formula  symmetry  functional  remark  result
FeCoMnNi  P2/m, #10  DFT-PBEsol  not the ground state  cell volume V (4 atoms) 41.42 Å³; volume per atom 10.35 Å³
TiGeN2O  Cc, #9  MACE-MPA-0+D3(BJ) (machine-learned potential)  -  cell volume V 302.7 Å³; number of atoms in the cell 20; volume per atom 15.14 Å³
Mg3HgO4  Pmmm  DFT (r2SCAN)  -  cell volume V 86.67 Å³; number of formula units Z 1
Al  Im-3m  revPBE+D3(BJ)  -  cell volume V (2 atoms) 30.69 Å³
caesium metaarsenite  Pbcm, #57  DFT (r2SCAN)  -  cell volume V 362.3 Å³; number of formula units Z 4
TlKS  Pnma, #62  optB88-vdW  doubtful: it relaxed to a cell whose proportions differ from the given one's by over 8%  cell volume V 361.7 Å³; number of formula units Z 4; volume per atom 30.14 Å³
A15 V3Ir  Pm-3n  DFT (r2SCAN)  -  cell volume V 107.9 Å³; number of formula units Z 2
In4Ga4N3As5  P3m1  MACE-MPA-0 (machine-learned potential)  -  cell volume V 348.2 Å³; number of formula units Z 1
RbKNaAgF6  F-43m, #216  SevenNet-0 (machine-learned potential)  -  cell volume V 668.2 Å³; number of formula units Z 4
HfO3  R-3m  MACE-MPA-0 (machine-learned potential)  -  cell volume V (hexagonal axes, Z = 3) 208.4 Å³; volume per atom 17.37 Å³
YSc2AlN4  P2/m, #10  PET-OMAD-S (machine-learned potential)  -  cell volume V (8 atoms) 90.93 Å³
InGa2AlAs4  P-4m2, #115  PBE+D3(BJ)  -  cell volume V 195.5 Å³; number of formula units Z 1
Zr4N4At3I  Fmm2, #42  rev-vdW-DF2  -  cell volume V 1205 Å³; number of atoms in the cell 48; volume per atom 25.10 Å³
ordered Mg0.25Zn0.75O  Cm, #8  CHGNet 0.3.0+D3(BJ) (machine-learned potential)  -  cell volume V 192.8 Å³; number of atoms in the cell 16
rock-salt zirconium(III) nitride  Fm-3m, #225  PET-MAD-S 1.6 (machine-learned potential)  -  cell volume V 97.31 Å³; number of atoms in the cell 8; volume per atom 12.16 Å³
SmScMg2  Fm-3m, #225  DFT (r2SCAN)  -  cell volume V 413.6 Å³; number of formula units Z 4; volume per atom 25.85 Å³